V₃B₂ (P4/mbm, No. 127); r2SCAN+SOC; DOS near E_F (about ±0.4 eV): 0.367 states/eV per atom
Ti₅MoFe₆ (Immm, No. 71); r²SCAN (remark: doubtful); DOS near E_F (about ±0.4 eV): 0.623 states/eV per atom; spin polarization ratio near the Fermi energy: 48.42 %; largest local magnetic moment (spin contribution): 1.194 μ_B
TaTi₅C₄Si₂ (P3̄m1, No. 164), W(Ti) defect (site 1 of 3), 1-in-20 replacement; PBEsol; DOS near E_F (about ±0.4 eV): 0.323 states/eV per atom
Ag₁₀InSn (C2/m, No. 12), under biaxial strain of +3% in the (001) plane; LDA; DOS near E_F (about ±0.4 eV): 0.271 states/eV per atom
TaSn2Pt2Se10 (C2/m); rev-vdW-DF2; DOS near E_F (about ±0.4 eV): 0.353 states/eV per atom
1T-vanadium(IV) selenide (P3̄m1, No. 164); OFR2; DOS near E_F (about ±0.4 eV): 0.688 states/eV per atom; spin polarization ratio near the Fermi energy: 68.01 %; largest local magnetic moment (spin contribution): 1.221 μ_B
SrLaGa₂ (P1̄, No. 2); HISS; DOS near E_F (about ±0.4 eV): 0.519 states/eV per atom
Mg₃Rh₃Bi (R3̄m, No. 166), Ge(Bi) defect, 1-in-4 replacement; HISS; DOS near E_F (about ±0.4 eV): 0.270 states/eV per atom